When conduction-band electrons in C6H6AgBF4N4 in Pc, #7 is calculated with r2SCAN + SOC, the (S²σ/τ)_max at T = 300 K is 11 ×10¹⁰ W/(m K² s), the (S²σ/τ)_max at T = 600 K is 17 ×10¹⁰ W/(m K² s) and the (S²σ/τ)_max at T = 900 K is 19 ×10¹⁰ W/(m K² s).
When Ca4GaAl3 in Pmm2, #25 is calculated with r2SCAN, the average QTAIM atomic volume of Ca is 16.4 Å³, the average QTAIM atomic volume of Ga is 39.7 Å³ and the average QTAIM atomic volume of Al is 37.1 Å³.
When Hf2WAu in P4/mmm, #123 is calculated with r2SCAN, the number of electrons in occupied 5d states per Hf atom is 3.0, the barycentre of the filled part of the Hf 5d band referenced to the Fermi energy is -2.31 eV, the number of electrons in occupied 5d states per W atom is 5.2, the barycentre of the filled part of the W 5d band referenced to the Fermi energy is -1.74 eV, the number of electrons in occupied 5d states per Au atom is 9.5 and the barycentre of the filled part of the Au 5d band referenced to the Fermi energy is -5.44 eV.
We ran SCAN0 on MgBeGe2As4 in I-4, #82 (constrained to the MgBeSi2As4 lattice) and found that its theoretical lowest direct bandgap is 2.414 eV.
When Sc6NiPt5 in Cmmm, #65 is calculated with r2SCAN, the optical reflectivity R at 450 nm is 22 %, the optical reflectivity R at 550 nm is 49 %, the optical reflectivity R at 633 nm is 59 % and the optical reflectivity R at 650 nm is 60 %.
We ran r2SCAN+rVV10 on BaBi2O(BO3)2 in P6_3/m, #176 and found that its shear modulus of elasticity is 28 GPa and its Young's modulus is 74 GPa.
We ran r2SCAN+rVV10 on CuGaCr4Te8 in F-43m, #216 and found that its saturation magnetisation μ_0M_s is 0.38 T and its spin polarization of the density of states at the Fermi level is 32 %.
When InGa3N4 in Cm, #8 is calculated with r2SCAN, the shear modulus of elasticity is 91.9 GPa, the Young's modulus is 235 GPa, the Poisson ratio is 0.28, the ρ is 6.37 g/cm^3, the bulk modulus B is 177 GPa and the AU is 0.13.